Calculated properties

r2SCAN and HSE06 run on orthorhombic Cs₂Co₃S₄ (space group Ibam) finished: high-frequency dielectric constant ε∞ = 4.85, ionic contribution to the dielectric constant = 3.48, optical index n = 2.20, Δn = 0.283, below-bandgap Fresnel reflectance = 0.141, αe = 29.7 Å³ per formula unit